We ran optPBE-vdW on Ca$_3$Y (P4/nmm, No. 129) and found that its DOS within ~0.2 eV of E$_F$ is 1.371 states/eV per atom. We ran r2SCAN with spin–orbit coupling on conduction electrons in Cd$_4$BeTe$_5$ (I$\bar{4}$, No. 82) and found that its max. power factor/τ (T = 300 K) is 1.3 ×10¹⁰ W/(m K² s), its max. power factor/τ (T = 600 K) is 3.6 ×10¹⁰ W/(m K² s) and its max. power factor/τ (T = 900 K) is 8.8 ×10¹⁰ W/(m K² s). We ran r2SCAN with HSE06 band edges on a Cd vacancy defect in cadmium cyanamide (R$\bar{3}$m, No. 166) (remark: further charges may be stable) and found that its (2-/0) defect level above the top of the valence band is 0.57 eV and its (2-/0) defect level below the bottom of the conduction band is 3.06 eV. When the Y/6H-SiC(000$\bar{1}$) metal-semiconductor junction is calculated with r2SCAN with HSE06 band edges (remark: this method failed its lab check), the Schottky barrier height for electrons is 1.93 eV and the Schottky barrier height for holes is 0.98 eV.